Compound; Symmetry; experiment; Method; Result
Li5NI2; Immm, orthorhombic; -; r2SCAN meta-GGA; "theoretical slope of the minimum direct gap vs. ln(V/V_0) 1.61 eV; bulk modulus of elasticity 24.0 GPa"
defect chalcopyrite mercury gallium sulfide; I-4, tetragonal; refractive index = 2.38 (at 10400 nm, in the basal plane, 298 K), refractive index = 2.5979 (at 549.5 nm, along c, 298 K); r2SCAN meta-GGA; "n (E ⊥ c) 2.483; n_c 2.419"
Tutton salt Tl2Mg(SeO4)2·6H2O; -; -; r2SCAN with spin–orbit coupling; "valence-band spin splitting 0.00 meV; linear spin-splitting coefficient for holes 0.00 eV Å; conduction-band spin splitting Δ_c 0.00 meV; coefficient α of the linear-in-k spin splitting in the conduction band 0.00 eV Å"
SrSn3S4; Pm; -; r2SCAN+rVV10; "effective mass of holes in the b direction 0.27 m₀; hole effective mass at 15° from [101] 0.51 m₀; hole effective mass at 2° from [10−1] 3.0 m₀"